First-principles data

Calculations on Ga2IrSc (Cmcm, orthorhombic) with r²SCAN yield a reflectance (λ = 450 nm) of 47 %, a reflectance (λ = 550 nm) of 50 %, a reflectance (λ = 633 nm) of 58 % and a reflectance (λ = 650 nm) of 59 %.

Calculations on Au5Pt (C2/m, monoclinic) with r²SCAN yield a reflectance (λ = 450 nm) of 54 %, a reflectance (λ = 550 nm) of 58 %, a reflectance (λ = 633 nm) of 64 % and a reflectance (λ = 650 nm) of 65 %.

With r2SCAN+rVV10, we obtain for AcEuS2 (P4/mmm, tetragonal) a reflectance (λ = 450 nm) of 6 %, a reflectance (λ = 550 nm) of 14 %, a reflectance (λ = 633 nm) of 47 % and a reflectance (λ = 650 nm) of 52 %.

With r²SCAN, we obtain for Ru2ThSi2 (I4/mmm, tetragonal) a reflectance (λ = 450 nm) of 40 %, a reflectance (λ = 550 nm) of 45 %, a reflectance (λ = 633 nm) of 45 % and a reflectance (λ = 650 nm) of 44 %.